Calculated properties

hexagonal SmCo4B in P6/mmm was studied in DFT (r2SCAN), where its permittivity at 633 nm (ε1) equals -4.6 and its permittivity at 633 nm (ε2) equals 23.